At the HSEsol level, CsLiHgCl4 (No. 23) shows a unit cell volume (Z = 2) of 450.4 Å³ and a volume per atom of 32.17 Å³.